DFT results

YNbSn (P4/nmm) by r2SCAN meta-GGA -> reflectance (450 nm) 53 %, reflectance (550 nm) 52 %, reflectance (633 nm) 48 %, reflectance (650 nm) 49 %
Y4MoAl3 (I4/mmm) by HSE06 hybrid DFT -> density of states within about 0.2 eV of the Fermi level 0.339 states/eV per atom
Ba₅YS₆ (C2/m) by r²SCAN+rVV10 -> field gradient Vzz (Y) 0.23 ×10²¹ V/m², field gradient's asymmetry (Y) 0.17
Zn₉GaAl₂ (P4/mmm) by r2SCAN meta-GGA -> field gradient Vzz (Ga) 0.61 ×10²¹ V/m², field gradient's asymmetry (Ga) 0.00, quadrupole coupling size (Ga) 2.52 MHz, highest NQR line (Ga) 1.26 MHz, field gradient Vzz (Al) -0.12 ×10²¹ V/m², field gradient's asymmetry (Al) 0.00
In₂TeO₆ (indium tellurate) (P312) by r2SCAN meta-GGA -> lattice thermal conductivity in its best direction at 300 K by the Boltzmann equation in r2SCAN 11.22 W/(m K)
Ca₂IrGe₂ (P4/mbm) by r2SCAN meta-GGA -> states at Fermi level with spin-orbit coupling 0.32 per eV per atom
VPtSe₄ (C2/m) by DFT (PBEsol) -> density of states within about 0.2 eV of the Fermi level 0.428 states/eV per atom, spin polarisation near the Fermi level 62.32 %, largest spin moment on one atom 1.265 μB
Rb₃CePu₂Se₆ (C2/m) by r²SCAN+rVV10 shifted to the HSE06 gap -> calculated onset above band gap 0.27 eV, onset of direct absorption at 10 per μm 3.62 eV, direct absorption at 589 nm 0.00 per μm, efficiency of an ideal solar cell 0.5 μm thick by direct absorption 7.7 %
hexagonal lanthanum(III) oxide, ε_biax = +0.8% in the (101̄0) plane by DD-r²SCANH -> calculated band gap 5.97 eV [observed: unstrained La2O3 (P-3m1): band gap = 5.4 eV]
CrTi₅(PO₄)₆ (P1) by r²SCAN+U -> energy above hull 46 meV/atom, density 3.25 g/cm³
Mg₄SnSe₆ (Cc), Se-site F (F_Se), Wyckoff site 4a, x = 0.12, y = 0.27, z = 0.29 by r²SCAN+rVV10 with HSE06 band edges -> zero phonon line (electron capture at charge 0) 1.47 eV, relaxation energy (electron capture at charge 0) 1.02 eV, mean phonon energy (electron capture at charge 0) 23 meV, lower bound on the Huang Rhys factor (electron capture at charge 0) 44.7, classical barrier to nonradiative capture (electron capture at charge 0) 0.05 eV
Rb₂PuAs₂O₆ (P3̄m1) by r²SCAN+U -> net magnetic moment 0.00 μB per atom